Ag2In2SeTe3 [C2, no. 5]; B3LYP; calculated minimum direct band gap: 1.277 eV
2H-SiC [P63mc], -2.25% biaxial strain in the (10-10) plane; GGA-PBE; strain energy Es: 18.88 meV/atom; average in-plane stress (σxx + σyy)/2 (tensile > 0): -13.06 GPa
lithium zinc manganese sulfide LiZnMn2S4 [I-4, no. 82]; r²SCAN; net magnetic moment μ: 1.12 μB per atom
half-Heusler TiNiGe [F-43m], at 12 GPa; AM05; calculated bandgap: 0.75 eV
YCoIn5 intermetallic [P4/mmm, no. 123]; r²SCAN; ρ: 7.79 g/cm³; energy relative to the most stable decomposition products: 1 meV/atom; atomization energy per atom: 3.28 eV/atom; N(EF): 0.32 per eV per atom
strontium manganese nitride SrMnN [P4/nmm, no. 129]; r²SCAN; volume per atom: 18.6 Å^3/atom
CuZnTeI [Pmm2]; GGA-PBE; heat of formation: -0.28 eV/atom
tantalum selenide Ta2Se [P4/nmm, no. 129]; r²SCAN, for the best-conducting or the mean polarisation (remark: above a zero of ε1 at 0.84 eV that is too damped to count); lowest plasmon energy for the most conductive or the average polarisation: 21.86 eV